formula	space group	system	functional	result
Cs2TiO(P2O7)	P212121	-	r²SCAN	incompressibility 29 GPa
X1-lutetium orthosilicate	-	Cl dopant on an O site (ClO), site 4e at 0.29 0.06 0.3	r2SCAN with HSE06 band edges	zero-phonon line for hole capture in charge state -1 4.47 eV; lattice relaxation energy for hole capture by the -1 charge state 1.65 eV; mean energy of the phonons coupled to hole capture by a centre of charge -1 70 meV; lower limit of the Huang-Rhys parameter for hole capture at q = -1 23.7; classical barrier ΔE_b for non-radiative hole capture in the -1 charge state 1.20 eV; peak photon energy emitted if hole capture by the -1 charge state is radiative 2.82 eV